LDA (VWN) gives VNbCN in R3m, No. 160 a near-Fermi-level density of states (DOS, window half-width ≈ 0.2 eV) of 0.427 states/eV per atom and a Fermi-surface average of v_F of 4.615 10⁵ m/s.

LDA predicts that the type-B CoSi2/Si interface at a doping concentration of 2.05 × 10²⁰ cm⁻³ has a W_sep of 3.24 J/m², a Fermi level depth in the slab's bands of 0.00 eV, a log10 of the n-type specific contact resistance of -8.77 Ω cm² and a decimal logarithm of the specific contact resistivity ρ_c on the p-doped semiconductor of -8.93 Ω cm².

r²SCANh predicts that 4H-SiC in P63mc has a calculated smallest direct band-gap energy E_g,dir of 4.41 eV, a ρ of 3.24 g/cc and an energy relative to the most stable decomposition products of -316 meV per atom. As measured, SiC (P63mc) has a density of 3.2 g/cm³ (4H). As measured, SiC (cubic, F-43m) has a smallest direct gap of 6.0 eV (300 K).

r²SCAN+rVV10 gives monoclinic TaTe2 in C2/m, No. 12 a depth of the highest occupied state below the vacuum level in an isolated layer of 4.91 eV, a vacuum level offset ΔE_vac between the two sides of an isolated layer of 0.00 eV, a calculated bulk-to-monolayer band-gap widening of 0.00 eV, a net sheet magnetisation of a free-standing layer of 0 μB per nm² and an E_exfol of 26.9 meV/Å^2.

r²SCAN+rVV10 gives pyrochroite Mn(OH)2 a ρ of 3.41 g/cc, an energy relative to the most stable decomposition products of 3 meV per atom and a cohesive energy per atom of 4.18 eV/atom. Experiment gives it a density of 3.258 g/cm³.

r2SCAN meta-GGA predicts that W2PdB2 in Immm, No. 71 has a volume of 11.3 Å³/atom.

r2SCAN meta-GGA gives TaMn2B in Fm-3m a ρ of 11.10 g/cc, a cohesive energy per atom of 4.87 eV/atom and an electronic density of states at the Fermi level N(E_F) of 0.577 per eV per atom.

DFT (PBEsol) predicts that TaGa3 in I4/mmm (on the lattice of TaAl3) has a C33 of 267.9 GPa, a C44 of 77.55 GPa, a Drude plasma frequency for light polarized along c of 2.473 eV, a direction-averaged resistivity scaling figure of merit (ρ_0λ) of 31.88 10⁻¹⁶ Ω m², a ρλ along the c-axis of 33.84 10⁻¹⁶ Ω m² and a Poisson's ratio ν_H in the Hill approximation of 0.241.